{"compound": "Cd2YKTe4", "space_group": "P-3m1, no. 164", "method": "r2SCAN+rVV10", "energy of formation [eV/atom]": -1.1}
{"compound": "MgNaRbCl4", "space_group": "I4mm, no. 107", "method": "optB88-vdW", "remark": "doubtful: it includes the strain energy of another functional's geometry", "energy of formation [eV/atom]": -2.1}
{"compound": "Ni6FeMn", "space_group": "P4/mmm, no. 123", "method": "r2SCAN meta-GGA", "energy of formation [eV/atom]": -0.2}
{"compound": "K2PbZrTe4", "space_group": "P2/m", "method": "rSCAN", "remark": "doubtful: it includes the strain energy of another functional's geometry", "energy of formation [eV/atom]": -1.0}